{"formula": "Ni5Zn", "sg": "Pmmn", "xc": "r²SCAN", "field gradient Vzz (Zn) [×10²¹ V/m²]": -0.28, "field gradient's asymmetry (Zn)": 0.10, "quadrupole coupling size (Zn) [MHz]": 0.831, "highest NQR line (Zn) [MHz]": 0.249}
{"formula": "WPd4", "sg": "R-3m", "xc": "r²SCAN", "interband ε2 (0.5 eV)": 97, "interband ε2 (0.75 eV)": 77, "interband ε2 (1 eV)": 62, "interband ε2 (1.25 eV)": 48, "interband ε2 (1.5 eV)": 38, "interband ε2 (2 eV)": 26}